TM predicts that CaScPd2As2 (P-3m1) has a cell volume of 112.0 Å³ and a number of atoms in the cell of 6.
vdW-DF3-opt2 predicts that Na2In2GeSe6 (Cc) has a cell volume of 1258 Å³, a number of atoms in the cell of 44 and a volume per atom of 28.59 Å³.
GGA-PBE predicts that La2Y2Si3 (P-6m2) has a cell volume of 220.7 Å³, a number of atoms in the cell of 7 and a volume per atom of 31.52 Å³.
GGA-PBEsol predicts that CdY2O4 (Cmcm) has a cell volume of 383.8 Å³ and a number of atoms in the cell of 28.